Computed values

| Formula | Symmetry | Theory | Result |
|---|---|---|---|
| monoclinic NaLiSnS3 | Cc | r²SCAN | volume of the unit cell (24 atoms) 576.2 Å³ |
| orthorhombic CoAgCu2 | Pmm2 | EAM (force field) | volume of the unit cell (4 atoms) 53.26 Å³; volume per atom 13.31 Å³ |